First-principles data

compound  space group  case  theory  lowest ω_opt(Γ) (< 0 if imaginary) [1/cm]  average high-frequency dielectric constant  n∞ (orientational average)  measured
wurtzite aluminum nitride  P6_3mc  sheared by +1.12% between the [0001] and [11-20] axes  r2SCAN+D3(BJ)  249.4  4.187  2.046  unstrained AlN (P63mc): electronic permittivity 4.6; unstrained AlN (wurtzite, P63mc): refractive index 2.2 (300 K)